Computed values

[r²SCAN] Sc5Ir4Zn (space group P4/mmm, no. 123): volume = 17 Å³ per atom